Calculated properties

r2SCAN predicts that ReTm2C2 [Pnma] has a σ_abs/V for a small spherical nanoparticle in water at λ = 400–700 nm of 14 μm²/μm³ and a σ_abs/V for a small spherical nanoparticle in water at λ = 700–1350 nm of 6.6 μm²/μm³.